DFT results

## K3CuS2 in R-3c
r2SCAN+rVV10 results
ab-plane hole mass: 35 mₑ
hole effective mass along [001]: 5.9 mₑ

## SrPtZn in P-6m2, hexagonal
WC results
remark: doubtful
⟨v_F⟩: 6.360 10⁵ m/s

## ordered Ba₀.₅Sr₀.₅AgZn in P-3m1, trigonal
r²SCAN results
ε_1 at 633 nm: -11
optical dielectric constant (imaginary part, 633 nm): 11

## CoNi₇Si₈ in P-1, triclinic, at 300 K
r²SCAN results
frequency at 50% cumulative lattice thermal conductivity: 77 cm⁻¹
frequency at 90% cumulative lattice thermal conductivity: 151 cm⁻¹

## Ag₂FeF₈ in P-3m1, trigonal
r2SCAN+U results
DOS at E_F: 0.14 per eV per atom

## BaY₂Te₄ in Pnma, orthorhombic, Te self-interstitial, in the growth that favours it most
r2SCAN+rVV10 with HSE06 band edges results
remark: further charges may be stable
formation energy at the VBM for charge state 0: 1.34 eV
formation energy at the VBM for charge state -1: 2.62 eV
formation energy at the VBM for charge state -2: 3.87 eV

## Ti₃RhIr₂ in P4/mmm, tetragonal
r²SCAN results
free-carrier plasma frequency: 4.90 eV
√⟨v_F²⟩: 3.93 ×10⁵ m/s
resistivity–mean free path product (ρλ): 9.04 ×10⁻¹⁶ Ω m²
ħω_p,min: 4.76 eV
ω_p,max: 5.15 eV
resistivity scaling figure of merit ρλ for the best axis: 8.76 ×10⁻¹⁶ Ω m²

## Li₂OsBr₆ in P-31m, trigonal
HSE results
calculated direct band gap: 1.39 eV